Calculated properties

1. CoPdNi2 [R3m]: PET-OMat-S (machine-learned potential) unit-cell volume (hexagonal axes, Z = 3) 145.4 Å³
2. GaTaCl8 [P2]: PET-OMat-S+D3(BJ) (machine-learned potential) unit-cell volume (Z = 1) 281.8 Å³
3. CsDySeS [R3m]: r²SCAN+rVV10 unit-cell volume (hexagonal axes) 360.8 Å³, number of atoms in the cell 12, volume per atom 30.07 Å³
4. Ca3Zn8In3 [Immm]: DFT (r2SCAN) unit-cell volume 567.6 Å³, number of atoms in the cell 28
5. LaB2N3 [P21]: DFT (r2SCAN) unit-cell volume 148.2 Å³, number of atoms in the cell 12
6. ScCo3B2 [P6/mmm]: DFT (r2SCAN) unit-cell volume 60.54 Å³, number of atoms in the cell 6
7. SrPbSiO3(SeO3) [Cm]: DFT (r2SCAN) unit-cell volume (40 atoms) 608.0 Å³, volume per atom 15.20 Å³
8. Mg2SmCr9 [P4/mbm]: DFT (PBE) unit-cell volume (Z = 2) 354.2 Å³